Simulation summary

According to r2SCAN, CuWO3 in P-4 has a volume of the conventional unit cell of 1083 Å³, a number of atoms in the cell of 80 and a volume per atom of 13.54 Å³. According to PBEsol, KAlSeTe in I212121 has a volume of the conventional unit cell (Z = 4) of 509.5 Å³.